r2SCAN meta-GGA predicts that La2Pt2Ga in #15 has a mean Bader basin volume (La) of 22.0 Å³, a mean Bader basin volume (Pt) of 25.0 Å³ and a mean Bader basin volume (Ga) of 20.2 Å³.
r2SCAN+U predicts that ScVO3 in #62 has an electron density of states mass of 10 m_e, an effective density of conduction states at 300 K of 8.3e+20 per cm³, a distance to the next conduction band of its spin of 0.17 eV, a hole mass of 10 m_e, a hole density of states mass of 21 m_e and an effective density of valence states at 300 K of 2.4e+21 per cm³.
r2SCAN shifted to the HSE06 gap predicts that Fr3(B12H12)At in R-3m has a refractive index at 589 nm (across c) of 1.83 and a refractive index at 589 nm (along c) of 1.82.
r2SCAN+U+rVV10 gives FeGaCl5 in #15 an energy above hull of 20 meV/atom and a density of 2.85 g/cm³.
r2SCAN meta-GGA gives BaGeN2 in #64 (at T = 300 K) a lattice thermal conductivity within one 100 nm grain (a) of 3.4 W/(m K), a lattice thermal conductivity within one 100 nm grain (b) of 1.4 W/(m K) and a lattice thermal conductivity within one 100 nm grain (c) of 3.2 W/(m K).
r2SCAN meta-GGA predicts that amorphous HfSiO4 with a Ta3La overlayer (remark: a learned potential made the glass; this method failed a lab check: effective work function on HfO₂) has an effective work function of 3.724 eV.
r2SCAN+rVV10 with HSE06 band edges gives the fcc Ag(111)/antifluorite K2S(111) interface (remark: this method failed a lab check: a barrier's change between two metals on one substrate) an electron barrier of 2.33 eV and a hole barrier of 1.03 eV.
SCAN predicts that GeHf3C3Sn in #38 (remark: doubtful: it includes the strain energy of another functional's geometry) has a formation energy of 0.2 eV/atom.
r2SCAN meta-GGA gives Pr2Mn4Co13 in #160 an energy of the cheapest swap of two unlike atoms of -0.38 eV.
r2SCAN+rVV10 predicts that the 121Sb Mössbauer spectrum of BaPtAuSb2 in #11 has a mean isomer shift against InSb of 0.03 mm/s.
r2SCAN meta-GGA predicts that Sc4Ag in #139 has an interband ε2 (3 eV) of 8.7 and an interband ε2 (5 eV) of 3.1.
r2SCAN+U gives Nb4VO12 in #1 an other spins edge below the valence band top of 1.10 eV and an other spins edge above the conduction band bottom of 0.36 eV.
OFR2 predicts that Ti3TaIn2 in #123 (remark: doubtful: it includes the strain energy of another functional's geometry) has a formation energy of -0.2 eV/atom.
r2SCAN meta-GGA predicts that a H–Si defect pair (H_i–Si_Al) in AlAs has a metastable transition level above valence band (+2/+1) of 0.56 eV and a metastable transition level above valence band (+1/0) of 0.04 eV.
r2SCAN meta-GGA predicts that Sr3MgGe2 in #72 (at T = 600 K) has a lattice thermal conductivity of 0.88 W/(m K), an isotopically pure lattice thermal conductivity of 0.88 W/(m K), a lattice thermal conductivity in 100 nm grains of 0.75 W/(m K), a lattice thermal diffusivity of 0.67 mm²/s, an isochoric heat capacity of 1.31 MJ/(m³ K) and a heat capacity weighted anharmonic linewidth percent of frequency of 5.4.
r2SCAN meta-GGA predicts that Ti3Mn3GeSi2 in #62 has a bulk modulus of 125 GPa.
r2SCAN meta-GGA gives the (110) face of TiNb2Cu in #129 a work function of 4.5 eV.
r2SCAN meta-GGA gives CaBiSbO6 in P312 a formation energy of -1.8 eV/atom.
MACE-MPA-0 (machine-learned potential) predicts that Ba4Si2SeS7 in P1 has a transverse speed of sound in a polycrystal of 1.929 km/s and an elastic Debye temperature of 209.8 K.
r2SCAN+U+rVV10 gives CrIrI6 in #5 a Curie temperature of 9.4 K, a mean field temperature of 16 K and a Curie Weiss temperature of 16 K.
r2SCAN+rVV10 gives C8H16N4S2 in #2 a mean Bader charge (C) of 0.31 e, a mean Bader charge (H) of 0.14 e, a mean Bader charge (N) of -1.19 e and a mean Bader charge (S) of 0.00 e.
r2SCAN+rVV10 gives CsDyCdTe3 in #63 a hole mass (along a) of 0.21 m_e, a hole mass (along c) of 1.1 m_e and a hole mass (along b) of 2.2 m_e.
r2SCAN meta-GGA predicts that Co2P in #6 has a bulk modulus of 223 GPa.
LDA+U gives BaAl2ZrO6 in #148 (remark: doubtful) a hole mass (harmonic mean over directions) of 1.995 m_e.
r2SCAN+rVV10 predicts that P63/mmc Mg(0001) on Cmcm FeAl6(001) has a work of separation of 1.53 J/m², a shortest distance across of 2.62 Å and a contact potential of -0.602 eV.
r2SCAN+D3(BJ) predicts that β-NbNO ((010) in-plane biaxial strain of +0.5%) has an energy relative to the unstrained cell of 0.775 meV/atom and a mean in-plane stress, positive in tension of 2.326 GPa.
r2SCAN meta-GGA gives SrCaPtZn in #38 a mean Bader basin volume (Sr) of 21.5 Å³, a mean Bader basin volume (Ca) of 16.3 Å³, a mean Bader basin volume (Pt) of 39.0 Å³ and a mean Bader basin volume (Zn) of 29.1 Å³.
r2SCAN meta-GGA gives ZnIn2GeN4 in #31 (temperature: 300) a lattice thermal conductivity along c at 300 K by the Boltzmann equation in r2SCAN of 36.83 W/(m K).
r2SCAN meta-GGA predicts that LaPt2Au10 in #69 has a states at the Fermi level of 0.35 per eV per atom.
r2SCAN+rVV10 predicts that glassy zirconium silicon oxide (Zr0.72Si0.28O2) (remark: a learned potential made the glass; this method failed its lab check; its conductivities tend to be low) has a Allen-Feldman thermal conductivity (100 K) of 0.434 W/(m K), a Allen-Feldman thermal conductivity (150 K) of 0.609 W/(m K), a Allen-Feldman thermal conductivity (200 K) of 0.734 W/(m K), a Allen-Feldman thermal conductivity (250 K) of 0.822 W/(m K), a Allen-Feldman thermal conductivity (400 K) of 0.965 W/(m K) and a Allen-Feldman thermal conductivity (500 K) of 1.01 W/(m K).
r2SCAN with HSE06 band edges predicts that interstitial O (O_i) in BaSi2O5 in #62 (growth conditions most conducive to defect formation) has a formation energy with Fermi level in mid gap of 2.26 eV.
r2SCAN meta-GGA predicts that LaZn3As3 in R-3 has a bulk modulus of 63 GPa.